DFT results

crystal & symmetry & system & theory & remark & result \\
\hline
Sc$_2$WO$_6$ & P4$_2$/mnm & at 600 K & DFT-r2SCAN & - & κ$_L$,a 5.0 W/(m K); lattice contribution to the b-axis thermal conductivity 5.0 W/(m K); lattice thermal conductivity along [001] 4.7 W/(m K) \\
AgZn$_2$AlSe$_4$ & I$\bar{4}$2m & v$_\text{Ag}$, in the growth that favours it most & r2SCAN with HSE06 band edges & further charges may be stable & midgap formation energy 0.11 eV \\
CsCuBr$_3$ (cesium tribromocuprate(II)) & C222$_1$ & (110) surface, terminated by Cs over Br, from the bulk band edges & DFT-HSE06 & - & E$_{vac}$ − E$_{VBM}$ 6.02 eV \\
TiAl$_3$ (112)/rhombohedral CuAlO$_2$ (11$\bar{2}$0) interface & - & - & r2SCAN+rVV10 with HSE06 band edges & this method failed a lab check: a barrier's change between two metals on one substrate & n-type Schottky barrier height 1.61 eV; p-type Schottky barrier height 1.89 eV \\
BaSrCa$_2$Sb$_2$O & I4mm & - & r2SCAN+rVV10 & without LO-TO splitting & top zone-centre optical mode 305 cm⁻¹ \\
BiCuSF2 & Cmcm & holes & r2SCAN with spin–orbit coupling & - & maximum S²σ/τ at 300 K 12 ×10¹⁰ W/(m K² s); maximum S²σ/τ at 600 K 29 ×10¹⁰ W/(m K² s); maximum S²σ/τ at 900 K 36 ×10¹⁰ W/(m K² s) \\
C2H10O3S & P21/c & - & r2SCAN+rVV10 shifted to the HSE06 gap & - & static refractive index n(0) 1.55; electronic dielectric constant 2.41; index of refraction at 589 nm 1.57; optical birefringence (λ → ∞) 0.045; birefringence (λ = 589 nm) 0.048; Abbe number V$_d$ 59 \\
HfPtCuZn & F$\bar{4}$3m & on the lattice of TaPtCuZn & GAM & - & electronic DOS in a window of about ±0.2 eV centered on the Fermi energy 0.557 states/eV per atom; mean magnitude of the group velocity on the Fermi surface 4.542 10⁵ m/s \\
Sc$_5$SbBi$_4$ & I4/m & - & DFT-HSE06 & doubtful: it includes the strain energy of another functional's geometry & formation energy -0.92 eV/atom \\
Ba$_2$Zn$_2$As$_2$O & I4/mmm & - & DFT-HSE06 & - & minimum optical phonon frequency ω$_{min}$ at the Γ point (imaginary modes negative) -40.68 cm⁻¹ \\
Zr$_3$NbN$_4$ & R$\bar{3}$m & - & DFT-r2SCAN & - & resistivity × MFP, worst axis 10.4 ×10⁻¹⁶ Ω m² \\
Sc$_2$GaAl & Fm$\bar{3}$m & - & MS-B86bl & - & formation energy -0.50 eV/atom \\